At the r2SCAN meta-GGA level, Al3GaSi2O10 (space group Pnn2) shows a lowest optical phonon at the zone centre (negative if imaginary) of 109.5 cm⁻¹, a mean electronic relative permittivity of 2.755 and a long-wavelength refractive index (mean over directions) of 1.660. At the GFN1-xTB (tight binding) level, BN (space group P-6m2) shows a lowest optical phonon at the zone centre (negative if imaginary) of 10.18 cm⁻¹. According to HSE06 hybrid DFT, Ag2GeS3 (space group Cc) (-0.5% isotropic strain within the (010) plane) has a lowest optical phonon at the zone centre (negative if imaginary) of 25.22 cm⁻¹. At the EAM (force field) level, Ta5Mo2 (space group R-3m) shows a lowest optical phonon at the zone centre (negative if imaginary) of 97.93 cm⁻¹. According to r2SCAN meta-GGA, BaSrAsI (space group R3m) (+1.6% (11-20) biaxial strain, out-of-plane dimension fixed) has a lowest optical phonon at the zone centre (negative if imaginary) of 47.68 cm⁻¹. At the DFT (PBEsol) level, Cs2Pb2I2Cl3Br (space group Amm2) (+5.4% [100]/[001] shear strain) shows a lowest optical phonon at the zone centre (negative if imaginary) of 12.97 cm⁻¹. According to r2SCAN meta-GGA, Li3GaP2O8 (space group C2/m) has a lowest optical phonon at the zone centre (negative if imaginary) of 154.8 cm⁻¹, a mean electronic relative permittivity of 2.842 and a long-wavelength refractive index (mean over directions) of 1.686. According to DFT (PBEsol), Li2AcGaSe3S (space group Cm) has a lowest optical phonon at the zone centre (negative if imaginary) of 72.98 cm⁻¹, a mean electronic relative permittivity of 6.787 and a long-wavelength refractive index (mean over directions) of 2.605.